First-principles data

Crystal & Symmetry & Functional & Remark & Heat of formation [eV per atom] \\
\hline
Hf4Bi2N3 & P-3m1, No. 164 & r2SCAN & - & -1.27 \\
Sc3Ga & Pm-3m & RPA@r²SCAN & doubtful: it includes the strain energy of another functional's geometry & -0.30 \\
AlZr5HfAs2 & Amm2, No. 38 & r2SCAN & - & -0.80 \\
PbGeSbO6 & P-31c, No. 163 & r2SCAN & - & -1.49 \\
Zn2Ag2Pb3P4 & P-3m1, No. 164 & PBEsol & - & 0.01 \\
MgLa3C4 & C2/m, No. 12 & r2SCAN & - & -0.17 \\
Cu2HfMg & Fm-3m, No. 225 & r2SCAN & - & -0.14 \\
Ba4Si2Te5Se3 & P1 & r²SCAN+rVV10 & - & -1.46 \\
GaZnAu4 & Cmc2_1, No. 36 & r2SCAN & - & -0.14 \\
Ga3Ti4Zr2C3 & C2/c, No. 15 & r2SCAN & - & -0.87 \\
ZnCuY & C2/m, No. 12 & HSE06 & doubtful: it includes the strain energy of another functional's geometry & -0.33 \\
FeAl2Ge & Cmc21 & r2SCAN & - & -0.08 \\